DFT results

[r2SCAN+U] Sc7V9O24 in P1, triclinic: stiffness coefficient c24 = 0.3 GPa, stiffness coefficient c25 = -1.1 GPa, stiffness coefficient c26 = -5.2 GPa, stiffness coefficient c34 = -1.0 GPa, stiffness coefficient c35 = 4.8 GPa, stiffness coefficient c36 = 8.0 GPa
[r²SCAN] MgCdS2 in P-4m2: stiffness coefficient c11 = 92.5 GPa, stiffness coefficient c12 = 35.9 GPa, stiffness coefficient c13 = 53.1 GPa, stiffness coefficient c33 = 71.9 GPa, stiffness coefficient c44 = 28.1 GPa, stiffness coefficient c66 = 10.8 GPa
[r2SCAN+U and HSE06] Y3WO7 in C2221, orthorhombic: stiffness coefficient c44 = 97.6 GPa, stiffness coefficient c55 = 94.8 GPa, stiffness coefficient c66 = 26.7 GPa
[r²SCAN] LaPt2Al5 in Immm, orthorhombic: stiffness coefficient c44 = 52.3 GPa, stiffness coefficient c55 = 61.3 GPa, stiffness coefficient c66 = 74.6 GPa
[r²SCAN] GdTi6Sn4 in R-3m, rhombohedral: stiffness coefficient c11 = 185 GPa, stiffness coefficient c12 = 52.9 GPa, stiffness coefficient c13 = 50.3 GPa, stiffness coefficient c33 = 232 GPa, stiffness coefficient c44 = 41.4 GPa, stiffness coefficient c14 = -12.9 GPa
[r2SCAN+rVV10] Ta2NiS6 in C2/m, monoclinic: stiffness coefficient c46 = -4.6 GPa
[r²SCAN] La8In2Bi in C2/m, monoclinic: stiffness coefficient c44 = 22.1 GPa, stiffness coefficient c55 = 14.3 GPa, stiffness coefficient c66 = 22.8 GPa, stiffness coefficient c15 = -2.4 GPa, stiffness coefficient c25 = 1.4 GPa, stiffness coefficient c35 = -0.3 GPa
[r²SCAN] Y6As3P2Te in C2/m, monoclinic: stiffness coefficient c46 = -8.8 GPa
[r²SCAN] Sc2Ru3In in Cmmm, orthorhombic: stiffness coefficient c44 = 74.9 GPa, stiffness coefficient c55 = 75.9 GPa, stiffness coefficient c66 = 67.9 GPa
[r²SCAN] Fe3Ni4 in Immm: stiffness coefficient c11 = 334 GPa, stiffness coefficient c12 = 167 GPa, stiffness coefficient c13 = 83.4 GPa, stiffness coefficient c22 = 290 GPa, stiffness coefficient c23 = 172 GPa, stiffness coefficient c33 = 296 GPa
[r²SCAN] La5NbN6 in C2/m, monoclinic: stiffness coefficient c11 = 252 GPa, stiffness coefficient c12 = 101 GPa, stiffness coefficient c13 = 89.5 GPa, stiffness coefficient c22 = 241 GPa, stiffness coefficient c23 = 86.1 GPa, stiffness coefficient c33 = 261 GPa
[r²SCAN] Zr12AgIn3 in P4/mmm, tetragonal: stiffness coefficient c11 = 142 GPa, stiffness coefficient c12 = 78.5 GPa, stiffness coefficient c13 = 78.4 GPa, stiffness coefficient c33 = 143 GPa, stiffness coefficient c44 = 58.3 GPa, stiffness coefficient c66 = 60.7 GPa